Compound; Symmetry; System; Functional; Remark; Result
non-crystalline Y₀.₅₂Hf₀.₄₈Ox; -; -; r2SCAN with HSE06's shift; a learned potential made the glass; "computed Tauc gap 5.415 eV; refractive index at 633 nm 2.037"
ordered In₀.₅Ga₁.₅O₃; Cm, no. 8; at 600 K; DFT (r2SCAN); -; "frequency below which heat is carried (50%) 75 cm-1; frequency below which heat is carried (90%) 258 cm-1"